Task: estimate the r2SCAN+rVV10 result for CoZnPF [P4/nmm] (remark: the magnetic order is undecided).
Answer: total spin moment 0.2 μB/formula unit

Q: What does DFT-r2SCAN give for Ta7Nb12N20 [R-3m]?
A: The net magnetisation is 0.00 μB per formula unit.

Task: estimate the DFT-r2SCAN result for AcAlRuO₆ [P3̄1c].
Answer: magnetic moment 0.00 μB/formula unit

Task: estimate the DFT-PBEsol result for Hf₆VZn₅ [Cmmm] (remark: other calculations of this phase find no net moment).
Answer: total magnetic moment 0.87 μB/formula unit

Q: What does PBEsol+SOC give for Sc2Fe3Al [P63/mmc] (remark: other calculations of this phase find no net moment)?
A: The magnetic moment is 3.23 μB/formula unit.

Task: estimate the DFT-r2SCAN result for YAuTe₂ [P4̄2₁m].
Answer: total magnetic moment 0.00 μB/formula unit

Task: estimate the DFT (LDA) result for RuNbO₄ [Cmmm].
Answer: total magnetic moment 0.73 μB per formula unit

Task: estimate the DFT-HSE06 result for Mg2PN3 [Cmc21].
Answer: magnetic moment 0.00 μB/formula unit

Q: What does r2SCAN+U give for PbNi(BO₃)₂ [R3̄]?
A: The net moment is 0.00 μB/formula unit.

Task: estimate the DFT-r2SCAN result for AgPu₄O₁₂ [C2/m].
Answer: net magnetisation 7.00 μB per formula unit

Q: What does r2SCAN+U+rVV10 give for NaCdCrCl₆ [P3̄1c]?
A: The total spin moment is 0.00 μB per formula unit.

Q: What does DFT-r2SCAN give for Ti₂NbMo₃Ga₂ [C2] (remark: the magnetic order is undecided)?
A: The total spin moment is 0.81 μB/formula unit.